At the optB86b-vdW level, orthorhombic NaAuIn₂ (Cmcm, No. 63) shows a magnetic moment of 0.00 μB/formula unit.

According to DFT (LDA), rhombohedral CdMn₂TiO₆ (R3, No. 146) has a magnetic moment of 8.0 μB/formula unit.

At the DFT-PBE level, monoclinic Ta₄B₂O₁₃ (C2, No. 5) shows a magnetic moment of 0.00 μB/formula unit.

According to DFT-r2SCAN, cubic Li₂AuGa (F4̄3m, No. 216) has a magnetic moment of 0.00 μB/formula unit.

According to r2SCAN+rVV10, Li2MgSn2Te4 (R-3m) has a magnetic moment of 0.00 μB/formula unit.

At the DFT-r2SCAN level, tetragonal FePt₂Au (P4/mmm, No. 123) shows a magnetic moment of 4.07 μB/formula unit.

At the DFT-r2SCAN level, orthorhombic TbNiAl₂ (Cmcm, No. 63) (remark: other calculations of this phase find no net moment) shows a magnetic moment of 6.25 μB/formula unit.

According to DFT-HSE06, tetragonal Ba₂ZnH₂O₂ (I4/mmm, No. 139) has a magnetic moment of 0.00 μB/formula unit.